Simulation summary

[r2SCAN] Y2Ir5B2 in No. 166: volume of the unit cell (hexagonal axes) = 807.8 Å³, number of atoms in the cell = 54
[r2SCAN] SnSi2 in No. 156: conventional cell volume (12 atoms) = 296.1 Å³, volume per atom = 24.67 Å³
[PET-OMat-S (machine-learned potential)] Pd: cell volume V (4 atoms) = 61.31 Å³, volume per atom = 15.33 Å³
[rigid-ion Morse (force field)] rocksalt SrO: unit cell volume = 136.2 Å³, number of atoms in the cell = 8, volume per atom = 17.03 Å³
[PBE] GeC7 in No. 215: unit cell volume (Z = 1) = 57.74 Å³
[rVV10] WSCl4 in No. 2: cell volume (12 atoms) = 307.4 Å³
[MACE-MPA-0 (machine-learned potential)] Cd3Zn2S4Se in R3m: unit cell volume (hexagonal axes, 30 atoms) = 733.8 Å³, volume per atom = 24.46 Å³
[r2SCAN] ArTl2F6 in Fm-3m: volume of the unit cell (Z = 4) = 651.6 Å³
[BLYP] monoclinic GaTe (remark: it relaxed far from the starting structure): unit-cell volume = 1392 Å³, number of formula units Z = 12
[vdW-DF] SrSnO3 in No. 148: unit cell volume (hexagonal axes, 30 atoms) = 479.5 Å³
[PET-OMAD-S (machine-learned potential)] TiTaGe in P4/nmm: conventional cell volume = 95.10 Å³, number of atoms in the cell = 6, volume per atom = 15.85 Å³
[PET-MAD-S 1.6 (machine-learned potential)] Ba2ZnWO6 in Fm-3m: volume of the conventional unit cell (40 atoms) = 536.4 Å³
[r2SCAN] delta-Cu7In3: conventional cell volume = 576.0 Å³, number of atoms in the cell = 40
[rigid-ion Morse (force field)] ordered Sn0.75Ge0.25O2 in No. 65: unit-cell volume (24 atoms) = 270.7 Å³
[PBEsol] MgScTa in I4mm: cell volume = 122.1 Å³, number of atoms in the cell = 6, volume per atom = 20.35 Å³
[PBEsol] Au6Ag2In in C2/m: unit-cell volume (Z = 2) = 311.6 Å³